Simulation summary

Q: What does PET-MAD-S 1.6 (machine-learned potential) give for Cl4 In1 Na2 Tl1 [Imma, orthorhombic]?
A: The volume of the conventional unit cell (32 atoms) is 874.3 Å³.

Task: estimate the PBEsol result for Mg1 P1 Pt1 [P-6m2, hexagonal].
Answer: conventional cell volume 50.16 Å³ and number of atoms in the cell 3